Simulation summary

- BaRu2O6 (space group P-31m), double counting: following, kelvin: 600: r2SCAN+DMFT at 600 K, paramagnetic calculated paramagnetic-phase band gap from dynamical mean-field theory 0.0 eV, maximum persistent local moment μ_loc (one Cartesian component, paramagnetic DMFT) 0.85 μ_B, maximum DMFT instantaneous local moment √⟨m_z²⟩ 1.85 μ_B
- huntite (CaMg3(CO3)4), Al_Mg defect: r2SCAN with HSE06 band edges (+1/0) donor level above the valence band 5.59 eV, (+1/0) donor level below the conduction band 1.45 eV, (0/-1) acceptor level above the valence band 5.96 eV, (0/-1) acceptor level below the conduction band 1.08 eV, (-1/-2) double acceptor level above the valence band 6.06 eV, (-1/-2) double acceptor level below the conduction band 0.97 eV